Computed values

When RuMn (R-3m) is calculated with r2SCAN (remark: not the ground state; doubtful), the cell volume (hexagonal axes) is 146.3 Å³ and the number of formula units Z is 6. When Ga1 In1 Te2 (P3m1) is calculated with r²SCAN+D3(BJ), the volume of the unit cell is 264.7 Å³, the number of formula units Z is 2 and the volume per atom is 33.08 Å³. We ran r2SCAN on N6 Ti2 V1 Zr3 (P-3m1) and found that its conventional cell volume is 127.7 Å³ and its number of formula units Z is 1. When As1 Be1 Ga1 Te1 (P1) is calculated with r2SCAN, the cell volume is 453.6 Å³ and the number of formula units Z is 5. When Ca1 F2 (Pnma) is calculated with PET-MAD-S 1.6+D3(BJ) (machine-learned potential), the volume of the unit cell (Z = 4) is 145.8 Å³. When Br1 F1 Hg4 O2 (P1) is calculated with r²SCAN+rVV10, the unit-cell volume (Z = 1) is 179.5 Å³. We ran PET-OMat-S (machine-learned potential) on Hf1 O8 Ti1 V1 Zr1 (Cmm2) and found that its conventional cell volume is 282.0 Å³ and its number of atoms in the cell is 24. When BaMgAgAs2 (I-4m2) is calculated with r2SCAN, the unit cell volume is 244.7 Å³, the number of atoms in the cell is 10 and the volume per atom is 24.47 Å³. When Ag2SO4 (Ccce) is calculated with r²SCAN+D4, the unit cell volume is 452.5 Å³, the number of atoms in the cell is 28 and the volume per atom is 16.16 Å³. We ran HSE06 on Au1 Sb2 Sn1 (Cmmm) and found that its cell volume V is 205.1 Å³ and its number of atoms in the cell is 8. We ran vdW-DF-C09 on Cd1 Pb1 S1 Se1 (R3m) and found that its unit cell volume (hexagonal axes, 12 atoms) is 292.5 Å³. We ran r2SCAN on TmO(OH) (P21/m) and found that its unit-cell volume is 82.96 Å³, its number of atoms in the cell is 8 and its volume per atom is 10.37 Å³. When Sr4PbTe5 (I4/mmm) is calculated with PET-MAD-S 1.6 (machine-learned potential), the volume of the conventional unit cell (Z = 2) is 738.3 Å³ and the volume per atom is 36.92 Å³. When Cd1 F3 Na1 (R3c) is calculated with HSE06, the unit cell volume (hexagonal axes) is 439.7 Å³ and the number of formula units Z is 6. We ran HSE06 on P1 Se2 Si1 Y4 (P2/m) and found that its volume of the unit cell is 191.5 Å³ and its number of atoms in the cell is 8. When As1 Ga6 Sb5 (Cm) is calculated with PET-MAD-S 1.6 (machine-learned potential), the cell volume (24 atoms) is 668.0 Å³. We ran r2SCAN on Au1 Hf1 Pt1 Rh1 (Pmmm) and found that its unit-cell volume is 64.71 Å³ and its number of formula units Z is 1. We ran rVV10 on Fe1 I3 (C2/m) (remark: doubtful) and found that its conventional cell volume is 514.1 Å³ and its number of formula units Z is 4. We ran r2SCAN on Sr5Ta4O15 (P-3c1) and found that its cell volume V (Z = 2) is 639.8 Å³. When Au2 Cd1 Zn1 (P4/mmm) is calculated with PBEsol, the unit cell volume (4 atoms) is 66.77 Å³ and the volume per atom is 16.69 Å³. We ran r2SCAN on C3 Si2 Ti1 (Cmc2_1) and found that its conventional cell volume is 267.5 Å³, its number of formula units Z is 4 and its volume per atom is 11.15 Å³. When Ti4GeSi3 (R3) is calculated with PBE, the cell volume (hexagonal axes) is 374.1 Å³ and the number of formula units Z is 3. We ran MACE-MPA-0 (machine-learned potential) on Al1 Au1 Te2 (I-42d) and found that its conventional cell volume is 497.8 Å³ and its number of formula units Z is 4. We ran PET-OMat-S (machine-learned potential) on C1 Si8 Sn3 (C222) and found that its cell volume (Z = 2) is 512.8 Å³. When Ba2 Nb1 O6 Ta1 (P4/mmm) is calculated with PBE, the volume of the conventional unit cell is 139.9 Å³ and the number of atoms in the cell is 10. When Pd6CuGa5 (P2/m) is calculated with PET-MAD-S 1.6 (machine-learned potential) (remark: doubtful: it relaxed to a cell whose proportions differ from the given one's by over 8%), the unit cell volume is 170.9 Å³, the number of atoms in the cell is 12 and the volume per atom is 14.24 Å³. When K1 S2 Y1 (P6_3/mmc) is calculated with r2SCAN, the volume of the conventional unit cell (Z = 2) is 207.2 Å³ and the volume per atom is 25.91 Å³. We ran CHGNet 0.3.0 (machine-learned potential) on O4 Ti1 V1 (Imm2) and found that its cell volume V is 139.9 Å³ and its number of formula units Z is 2. When Cs2 S4 Sn1 Th1 (P2/m) is calculated with r2SCAN, the cell volume is 254.1 Å³ and the number of formula units Z is 1. We ran PBE on O1 S3 Zn4 (P-43m) and found that its volume of the unit cell is 144.0 Å³, its number of atoms in the cell is 8 and its volume per atom is 18.00 Å³. We ran r2SCAN on OsP (Pnma) and found that its unit cell volume is 113.2 Å³ and its number of atoms in the cell is 8. We ran MACE-MPA-0 (machine-learned potential) on Cl2 La2 Mn1 N2 (I4/mmm) (remark: doubtful: it relaxed to a cell whose proportions differ from the given one's by over 8%) and found that its unit-cell volume is 272.5 Å³ and its number of formula units Z is 2.